DFT results

When Fe3GaSi2 (P6/mmm, #191) (biaxially strained by -1.6% in the (0001) plane) is calculated with PBEsol+DMFT, the electronic specific heat coefficient is 100.14 mJ/(mol K²).
We ran r2SCAN on La3Al2Sn2 (Immm, #71) and found that its hull distance is 0.0 meV per atom, its atomisation energy per atom is 4.41 eV atom⁻¹, its DOS at the Fermi level is 0.41 per eV per atom, its bare Sommerfeld coefficient is 6.72 mJ/(mol K²), its ρ_calc is 5.75 g cm⁻³ and its ΔHf (incl. SOC) is -0.765 eV atom⁻¹.
We ran r²SCAN+rVV10 on CdAlSbTe (R3m) and found that its Cv(50 K) is 41.2 J/(mol K), its Cv(100 K) is 68.4 J/(mol K), its Cv(200 K) is 88.4 J/(mol K), its Cv(298 K) is 94.0 J/(mol K), its Cv(600 K) is 98.4 J/(mol K) and its Cv(1000 K) is 99.2 J/(mol K).
When Cu9In4 is calculated with r2SCAN, the relative volume of formation is -9.65 %, the enthalpy of formation is -28.5 kJ/mol, the energy above competing phases is 18 kJ/mol, the Young's modulus of elasticity is 141 GPa, the bulk modulus (K) is 120 GPa and the shear modulus is 54 GPa.
When Ca3BN3 (P63/m) is calculated with r2SCAN, the vibrational entropy S_vib at T = 50 K is 4.9 J/(mol K), the vibrational entropy S_vib at T = 100 K is 23.8 J/(mol K), the vibrational entropy S_vib at T = 200 K is 74.2 J/(mol K), the vibrational entropy S_vib at T = 298 K is 119.7 J/(mol K), the vibrational entropy S_vib at T = 600 K is 220.5 J/(mol K) and the vibrational entropy S_vib at T = 1000 K is 303.8 J/(mol K).
When Hf2NbCN2 (I4mm, #107) is calculated with PBEsol+DMFT, the electronic specific heat coefficient is 4.590 mJ/(mol K²).
When filled skutterudite GdFe4P12 is calculated with r2SCAN, the hull distance is 16 meV per atom, the atomisation energy per atom is 4.27 eV atom⁻¹, the DOS at the Fermi level is 0.29 per eV per atom, the bare Sommerfeld coefficient is 11.6 mJ/(mol K²) and the ρ_calc is 5.34 g cm⁻³.
We ran r2SCAN on Pd5In (P-62m, #189) and found that its hull distance is 12 meV per atom, its atomisation energy per atom is 4.15 eV atom⁻¹, its DOS at the Fermi level is 0.68 per eV per atom, its bare Sommerfeld coefficient is 9.54 mJ/(mol K²) and its ρ_calc is 11.46 g cm⁻³.